{"compound": "triclinic Cd3Zn7Al4Se15", "space_group": "P1", "method": "DFT-r2SCAN", "ρ [g/cm^3]": 4.84, "energy relative to the most stable decomposition products [meV per atom]": 35, "cohesive energy [eV atom⁻¹]": 3.12}
{"compound": "monoclinic SrMoSiO6", "space_group": "Pc", "method": "DFT-r2SCAN", "ρ [g/cm^3]": 3.79, "energy relative to the most stable decomposition products [meV per atom]": 46, "cohesive energy [eV atom⁻¹]": 6.05}
{"compound": "SrAl2Sb2O7", "space_group": "R32", "method": "r2SCAN+rVV10", "ρ [g/cm^3]": 4.33, "energy relative to the most stable decomposition products [meV per atom]": 46, "cohesive energy [eV atom⁻¹]": 5.48}
{"compound": "a-SiYAlOx (Si:Y:Al = 68:25:7)", "method": "a learned potential", "mass density [g/cm^3]": 2.967, "total atomic number density [atoms/nm³]": 69.848, "mean coordination of the cations": 4.585}
{"compound": "triclinic dititanium trioxide (Ti2O3)", "space_group": "P-1", "method": "r2SCAN+U", "ρ [g/cm^3]": 4.41, "observed": "Ti2O3 (trigonal, R-3c): density 4.6 g/cm³"}
{"compound": "cubic Na2HgTe", "space_group": "Fm-3m", "method": "r2SCAN+rVV10", "ρ [g/cm^3]": 5.82, "energy relative to the most stable decomposition products [meV per atom]": 64, "cohesive energy [eV atom⁻¹]": 2.14}
{"compound": "trigonal CaZn2As2", "space_group": "P-3m1", "method": "DFT-r2SCAN", "ρ [g/cm^3]": 5.12, "energy relative to the most stable decomposition products [meV per atom]": -95, "cohesive energy [eV atom⁻¹]": 2.96, "observed": "density 5.06 g/cm³ (CaAl2Si2 type, X-ray density, X-ray diffraction)"}
{"compound": "triclinic Sc15RuW16N48", "space_group": "P1", "method": "DFT-r2SCAN", "ρ [g/cm^3]": 7.89, "cohesive energy [eV atom⁻¹]": 6.33}
{"compound": "monoclinic La6As2SbBiP2", "space_group": "C2/m", "method": "DFT-r2SCAN", "ρ [g/cm^3]": 6.077, "avg. NN distance r_NN [Å]": 3.054, "unit-cell edge length a [Å]": 19.37, "length of lattice vector b [Å]": 4.466, "c [Å]": 8.934, "β angle of the conventional unit cell [deg]": 103.3}
{"compound": "orthorhombic CuTaW2Te6", "space_group": "Cmc21", "method": "DFT-r2SCAN", "ρ [g/cm^3]": 9.18, "cohesive energy [eV atom⁻¹]": 4.28}
{"compound": "monoclinic MgHg5SSe5", "space_group": "Cm", "method": "DFT-HSE06", "ρ [g/cm^3]": 7.460, "avg. NN distance r_NN [Å]": 2.570, "unit-cell edge length a [Å]": 7.556, "length of lattice vector b [Å]": 12.32, "c [Å]": 6.970, "β angle of the conventional unit cell [deg]": 93.72}
{"compound": "tetragonal Li2ZnZrO4", "space_group": "I-4m2", "method": "DFT-r2SCAN", "ρ [g/cm^3]": 4.91, "energy relative to the most stable decomposition products [meV per atom]": 46, "cohesive energy [eV atom⁻¹]": 5.29}